According to DFT-r2SCAN, Ga$_3$Y$_6$Mg$_2$Si [I4mm, no. 107] has a unit cell volume of 574.9 Å³ and a number of atoms in the cell of 24. At the DFT-PBEsol level, Hf$_3$MoSc$_3$N$_8$ [R$\bar{3}$m, no. 166] shows a conventional cell volume (hexagonal axes, Z = 3) of 522.4 Å³. According to DFT-r2SCAN, AuAgSb$_2$Te$_2$ [Cm, no. 8] has a cell volume V (Z = 2) of 344.8 Å³. At the r2SCAN+D3(BJ)-ATM level, VSi$_3$C$_4$ [Cm, no. 8] shows a cell volume (Z = 2) of 170.5 Å³ and a volume per atom of 10.66 Å³.